crystal & space group & functional & result \\
\hline
MgGa2As2 & R-3m & LDA & unit cell volume (hexagonal axes, 15 atoms) 307.8 Å³ \\
Sc2Ru2Rh4C & I4/mmm & r2SCAN+rVV10 & unit cell volume 247.9 Å³; number of atoms in the cell 18 \\